SnGe3SeTe3 (space group R3m) / PBEsol / cell parameter a: 4.168 Å / lattice constant c: 41.59 Å / density ρ: 6.354 g/cc / mean NN distance: 2.867 Å
V₃S₂Te₄ (space group P3m1, no. 156), no spin / r²SCAN+rVV10 / density of states within about 0.4 eV of the Fermi energy: 0.855 states/eV per atom
Mn₂CoSb (space group Imm2, no. 44) / r²SCAN / electron occupation of the 5p subshell per antimony atom: 4.0 / mean energy of the filled antimony 5p states measured from the Fermi level: -4.85 eV
Ti₂RhIrAs₂ (space group Pm, no. 6), iridium vacancy (V(Ir)), site 1b at 0.69 0.5 0.56, in the growth that favours it most / r²SCAN with HSE06 band edges / ΔH_f (E_F = E_VBM + E_g/2): 1.60 eV
AgPO₄ (space group C2/c, no. 15) / r²SCAN / average net Bader charge per Ag atom: 1.35 e / average net Bader charge per P atom: 3.85 e / average net Bader charge per O atom: -1.30 e
HfZrSbP (space group P6₃mc, no. 186) / r²SCAN / color coordinate L*: 72 / a* value: -1 / b* value: 1 / CIE 1976 a,b chroma: 1
Ta2FePtSn2 (space group I-42d), In on Sn's site, in the growth that favours it most / r²SCAN with HSE06 band edges / ΔE_f(q = 0) with the Fermi energy at the VBM: 1.24 eV / ΔE_f(q = -1) with the Fermi energy at the VBM: 1.34 eV
ZrPdAs (space group Pmmn) / r²SCAN / real part of the dielectric constant at a wavelength of 633 nm: 7.8 / imaginary part of the dielectric function at 633 nm: 18
LaPN₂ (space group C2/c, no. 15) / derived from HSE06, and from the study of doping limits (r²SCAN, against HSE06's band edges) / energy span from the hole-doping limit to the electron-doping limit: 1.30 eV
YScHg (space group P2₁/m, no. 11) / r²SCAN / elastic constant C44: 47.0 GPa / elastic constant C55: 24.1 GPa / elastic constant C66: 48.8 GPa / elastic constant C15: -4.2 GPa / elastic constant C25: 4.1 GPa / elastic constant C35: -5.8 GPa
LiV₆O₁₃ (space group C2/m, no. 12) / r²SCAN+U / imaginary part of the interband dielectric function at 3 eV: 1.6 / imaginary part of the interband dielectric function at 5 eV: 6.4
Nd2O2(O2) (space group C2/m) / r²SCAN / effective mass of holes in the b direction: 0.95 m₀ / effective hole mass along a direction tilted 11° from the normal to the b–c plane: 1.8 m₀ / hole effective mass m_h* at 11° from [001]: 4.2 m₀
La₂Ta₃O₈S₂ (space group Pnnm, no. 58), substitutional chlorine on the oxygen site (Cl(O)), site 8h at 0.06 0.4 0.26 / r²SCAN with HSE06 band edges (remark: further charges may be stable) / trap level E_t − E_v (1+/0): 1.05 eV / trap depth E_c − E_t (1+/0): 0.75 eV
MoCo₂NiSi₅ (space group Cm, no. 8), +0.5% uniaxial strain along [001] / PBEsol / calculated bandgap: 0.00 eV
SrNi₂(PO₄)₂·2H₂O (001) surface (space group C2/m, no. 12), a half-occupied layer of Ni termination above OH, from the bulk band edges / r²SCAN+U / CBM depth below vacuum: 2.71 eV
a-Al₀.₆Nb₀.₄O₁.₉ on a GaAs substrate / r²SCAN with hybrid band edges (remark: a learned potential made the glass; this method failed its lab check) / conduction band offset (Al₀.₆Nb₀.₄O₁.₉ minus GaAs): 1.296 eV / valence band offset (barrier for holes from GaAs into Al₀.₆Nb₀.₄O₁.₉): 3.758 eV